DFT results

1. trigonal MgBe$_2$N$_2$ in P$\bar{3}$m1: r2SCANh conventional cell volume (Z = 1) 37.60 Å³, volume per atom 7.520 Å³
2. rhombohedral ThRh$_4$Zn$_3$ in R$\bar{3}$m: r2SCAN conventional cell volume (hexagonal axes) 375.6 Å³, number of formula units Z 3, volume per atom 15.65 Å³
3. InGaZnO4 in R3m: LDA conventional cell volume (hexagonal axes, 21 atoms) 240.7 Å³, volume per atom 11.46 Å³
4. ScHf2B6 in P6/mmm: r2SCAN+D3(BJ)-ATM conventional cell volume (9 atoms) 88.50 Å³
5. cubic Al$_4$As$_3$N in P$\bar{4}$3m: r2SCAN conventional cell volume 151.2 Å³, number of formula units Z 1
6. monoclinic Ag$_2$ZnGeSe$_4$ in C2: HSE06 conventional cell volume 401.7 Å³, number of atoms in the cell 16
7. tetragonal calcium nitride fluoride in I4$_1$/amd: HSE06 conventional cell volume 247.5 Å³, number of formula units Z 4
8. orthorhombic Pd$_2$SnSb in Pmma: r2SCAN conventional cell volume 162.5 Å³, number of atoms in the cell 8
9. rhombohedral SrHgS$_2$ in R$\bar{3}$m: HSEsol conventional cell volume (hexagonal axes, Z = 3) 397.1 Å³
10. orthorhombic Ga$_4$NAs$_3$ in Cmmm: MACE-MPA-0 (machine-learned potential) conventional cell volume 275.9 Å³, number of atoms in the cell 16
11. tetragonal Co$_2$Ir in I4/mmm: MACE-MPA-0 (machine-learned potential) (remark: not the ground state) conventional cell volume (Z = 2) 73.94 Å³, volume per atom 12.32 Å³
12. rhombohedral Tl$_2$BaO$_2$ in R$\bar{3}$m: rev-vdW-DF2 conventional cell volume (hexagonal axes, Z = 3) 342.4 Å³
13. RbO3 in P21: PBEsol conventional cell volume (8 atoms) 137.7 Å³
14. TaW in Pm-3m: PET-OMAD-S (machine-learned potential) conventional cell volume (Z = 1) 33.05 Å³
15. tetragonal Fe$_2$Ru$_9$Zn in P4/mmm: PET-OMat-S (machine-learned potential) conventional cell volume 160.5 Å³, number of atoms in the cell 12
16. trigonal KIrSe$_2$ in P$\bar{3}$m1: r2SCAN conventional cell volume (Z = 1) 92.72 Å³
17. SrBi2O6 in P-31m: r2SCAN conventional cell volume 145.0 Å³, number of formula units Z 1
18. rhombohedral Ba$_2$SbI in R$\bar{3}$m: PBE conventional cell volume (hexagonal axes, Z = 3) 561.5 Å³
19. monoclinic Rb$_2$Cu$_9$CdV$_6$O$_{26}$ in Pm: r2SCAN+U conventional cell volume 546.9 Å³, number of formula units Z 1
20. monoclinic TaNb$_2$O$_8$ in C2/m: r2SCAN conventional cell volume (Z = 4) 588.3 Å³, volume per atom 13.37 Å³
21. rhombohedral Pt$_3$Se$_4$S$_4$ in R3: MACE-MPA-0 (machine-learned potential) conventional cell volume (hexagonal axes) 651.5 Å³, number of formula units Z 3
22. trigonal YAlN$_2$ in P3m1: PBEsol conventional cell volume 56.39 Å³, number of atoms in the cell 4, volume per atom 14.10 Å³
23. tetragonal YSi$_2$NbO$_8$ in I$\bar{4}$m2: LDA conventional cell volume (24 atoms) 261.2 Å³
24. orthorhombic RbLaOSe in Pmm2: MACE-MPA-0 (machine-learned potential) conventional cell volume 132.1 Å³, number of formula units Z 1